Computed values

Q: What does r2SCAN+rVV10 shifted to the HSE06 gap give for trigonal Bi₂AcCs₃O₆ (space group P-3m1)?
A: The photon energy hν at the 1 per micron onset of direct absorption is 4.16 eV, the calculated absorption onset relative to the band gap is 0.22 eV, the photon energy hν at the 10 per micron onset of direct absorption is 4.18 eV, the direct contribution to the absorption coefficient at 589 nm is 0.00 per μm and the ideal solar cell efficiency for a 0.5 μm thick absorber with direct absorption only is 0.0 %.

Q: What does r2SCAN shifted to the HSE06 gap give for triclinic Pu₃BaK₂O₁₂ (space group P-1)?
A: The photon energy hν at the 1 per micron onset of direct absorption is 2.78 eV, the calculated absorption onset relative to the band gap is 0.03 eV, the photon energy hν at the 10 per micron onset of direct absorption is 3.71 eV, the direct contribution to the absorption coefficient at 589 nm is 0.00 per μm and the ideal solar cell efficiency for a 0.5 μm thick absorber with direct absorption only is 7.3 %.

Task: estimate the r2SCAN shifted to the HSE06 gap result for orthorhombic PaK₃O₄ (space group Cmmm).
Answer: photon energy hν at the 1 per micron onset of direct absorption 5.24 eV, calculated absorption onset relative to the band gap 0.45 eV, photon energy hν at the 10 per micron onset of direct absorption 5.79 eV, direct contribution to the absorption coefficient at 589 nm 0.00 per μm and ideal solar cell efficiency for a 0.5 μm thick absorber with direct absorption only 0.0 %

Q: What does r2SCAN shifted to the HSE06 gap give for rhombohedral Np₃RbCs₂O₁₂ (space group R-3m)?
A: The photon energy hν at the 1 per micron onset of direct absorption is 3.25 eV, the calculated absorption onset relative to the band gap is 0.48 eV, the photon energy hν at the 10 per micron onset of direct absorption is 3.31 eV, the direct contribution to the absorption coefficient at 589 nm is 0.00 per μm and the ideal solar cell efficiency for a 0.5 μm thick absorber with direct absorption only is 3.1 %.